Computed values

Formula & Symmetry & Theory & Unit cell volume [Å³] & Number of formula units Z \\
\hline
YAuC2 & Amm2 & DFT (r2SCAN) & 118.2 & 2 \\